formula & symmetry & theory & result \\
\hline
Ac$_3$NpO$_7$ & No. 63 & DFT (r2SCAN) & cell volume V 771.3 Å³; number of atoms in the cell 44; volume per atom 17.53 Å³ \\
NbCo3 & P63/mmc & PET-OMat-S (machine-learned potential) & cell volume V 96.61 Å³; number of atoms in the cell 8 \\
LiMgPdSn-type TiFeCoSb & - & DFT (r2SCAN) & cell volume V 221.0 Å³; number of atoms in the cell 16 \\
Pb2HfSnO6 & Amm2 & DFT (PBEsol) & cell volume V 277.3 Å³; number of formula units Z 2 \\
β-NaVO3 & Pnma & DFT (r2SCAN) & cell volume V 287.4 Å³; number of formula units Z 4 \\
Bi2ScIrO8 & Cmmm & DFT (r2SCAN) & cell volume V (24 atoms) 316.1 Å³ \\
BaCu$_3$NbO$_5$ & No. 2 & hybrid DFT (HSE06) & cell volume V 858.6 Å³; number of atoms in the cell 60 \\
Ti$_4$MoPt$_3$ & No. 123 & DFT (r2SCAN) & cell volume V 125.7 Å³; number of formula units Z 1; volume per atom 15.71 Å³ \\
Au$_3$Hg$_2$In$_3$Te$_8$ & No. 81 & hybrid DFT (HSE06) & cell volume V 540.9 Å³; number of formula units Z 1; volume per atom 33.81 Å³ \\
Pd$_2$Si$_5$GeP$_4$ & No. 1 & DFT (PBEsol) & cell volume V 205.7 Å³; number of formula units Z 1 \\
IrBiO$_4$ & No. 15 & DFT (r2SCAN) & cell volume V (24 atoms) 297.3 Å³; volume per atom 12.39 Å³ \\
LiYZrO$_4$ & No. 36 & DFT (r2SCAN) & cell volume V 331.8 Å³; number of atoms in the cell 28 \\
CaMgAu$_2$ & No. 123 & r²SCAN+SOC & cell volume V (Z = 1) 81.38 Å³ \\
BaMg2Sb2 & I4/mmm & DFT (LDA) & cell volume V (10 atoms) 287.1 Å³ \\
Ru$_2$Te$_3$ & No. 148 & DFT (r2SCAN) & cell volume V (hexagonal axes) 682.6 Å³; number of atoms in the cell 30; volume per atom 22.75 Å³ \\
β-MoSi2 & P6222 & PET-OMat-S+D3(BJ) (machine-learned potential) & cell volume V 117.6 Å³; number of atoms in the cell 9 \\